DFT results

| Compound | Symmetry | Method | Result |
|---|---|---|---|
| CsZnSnBr5 | C2/c | r²SCAN+rVV10 | average Bader charge of Cs 0.86 e; average Bader charge of Zn 1.04 e; average Bader charge of Sn 1.22 e; average Bader charge of Br -0.62 e |
| C15H11NO4 | P-1 | r²SCAN+rVV10 | average Bader charge of C 0.29 e; average Bader charge of H 0.19 e; average Bader charge of O -1.25 e; average Bader charge of N -1.38 e |
| EuCrO3 | Pnma | r²SCAN+U | average Bader charge of Eu 2.03 e; average Bader charge of Cr 1.89 e; average Bader charge of O -1.30 e |
| La4CNCl2 | P2/m | r²SCAN | average Bader charge of La 1.43 e; average Bader charge of C -2.09 e; average Bader charge of N -1.86 e; average Bader charge of Cl -0.88 e |
| CdB12H12 | Cc | r²SCAN+rVV10 | average Bader charge of Cd 1.23 e; average Bader charge of B 0.51 e; average Bader charge of H -0.61 e |
| Co3NiN | Pm-3m | r²SCAN | average Bader charge of Co 0.51 e; average Bader charge of Ni -0.11 e; average Bader charge of N -1.41 e |
| Pd2Pt5Al | I4/mmm | r²SCAN | average Bader charge of Pd 0.08 e; average Bader charge of Pt -0.48 e; average Bader charge of Al 2.24 e |
| La4P3O4 | Amm2 | r²SCAN | average Bader charge of La 2.01 e; average Bader charge of P -0.89 e; average Bader charge of O -1.35 e |